Simulation summary

With RPA@r2SCAN, we obtain for SrCaMo2O8 (I-4) an excess enthalpy over a mechanical mixture of I41/a CaMoO₄ and I41/a SrMoO₄ of 5.743 meV atom⁻¹.